{"formula": "Li4CaP2", "sg": "No. 65", "xc": "r2SCAN+D3(BJ)", "remark": "doubtful", "cell parameter along the b axis [angstrom]": 14.99}
{"formula": "Si2CSn", "sg": "Pmm2", "xc": "r²SCAN", "cell parameter along the b axis [angstrom]": 4.599, "ρ_calc [g/cm3]": 4.449, "nearest-neighbor distance averaged over all atoms [angstrom]": 2.208, "distance from carbon to the furthest atom in its first coordination sphere [angstrom]": 2.299}